Computed values

According to GGA-PBEsol, ZrTi2B6 (space group R-3m) has a transverse speed of sound in a polycrystal of 7.001 km/s and an elastic Debye temperature of 1098 K.
At the GGA-PBEsol level, B2 N1 P1 (space group P-4m2, no. 115) (-1% strain applied along the [001] axis) shows a transverse speed of sound in a polycrystal of 8.183 km/s and an elastic Debye temperature of 1308 K.
At the GGA-PBEsol level, Cd2TeSe (space group P-4m2) shows a transverse speed of sound in a polycrystal of 1.593 km/s and an elastic Debye temperature of 169.7 K.
According to PET-OMAD-S (machine-learned potential), CaPb3S4 (space group Pm-3m) has a transverse speed of sound in a polycrystal of 2.069 km/s and an elastic Debye temperature of 234.6 K.
At the GGA-PBE level, Se1 Sr2 Te1 (space group P4/mmm, no. 123) shows a transverse speed of sound in a polycrystal of 2.249 km/s and an elastic Debye temperature of 227.4 K.
According to PET-OMAD-S (machine-learned potential), NaLiS (space group F-43m) has a transverse speed of sound in a polycrystal of 2.556 km/s and an elastic Debye temperature of 319.7 K.
At the GGA-PBEsol level, tin silicide (SnSi3) (space group P-4m2, no. 115) (-0.8% strain applied along the [100] axis) shows a transverse speed of sound in a polycrystal of 3.591 km/s and an elastic Debye temperature of 416.8 K.
According to GGA-PBEsol, Al1 Ga2 N1 P2 (space group I-4m2, no. 119) has a transverse speed of sound in a polycrystal of 3.773 km/s and an elastic Debye temperature of 486.7 K.
At the GGA-PBEsol level, lonsdaleite Si ((10-10) in-plane biaxial strain of -3%) shows a transverse speed of sound in a polycrystal of 4.763 km/s and an elastic Debye temperature of 590.9 K. Experiment gives unstrained Si (cubic, Fd-3m) a transverse speed of sound of 5.344 km/s (0 K). Experiment gives unstrained Si (phase not stated) a Debye temperature of 645 K (low-temperature value).
At the PET-OMAD-S (machine-learned potential) level, MoW3 intermetallic (space group Fm-3m, no. 225) shows a transverse speed of sound in a polycrystal of 2.560 km/s and an elastic Debye temperature of 341.7 K.
At the PET-OMAD-S (machine-learned potential) level, P1 Sb3 Sc4 (space group Pm-3m, no. 221) shows a transverse speed of sound in a polycrystal of 2.747 km/s and an elastic Debye temperature of 320.3 K.
At the PET-OMat-S (machine-learned potential) level, Be6 Se1 Te5 (space group Cm, no. 8) shows a transverse speed of sound in a polycrystal of 2.902 km/s and an elastic Debye temperature of 341.9 K.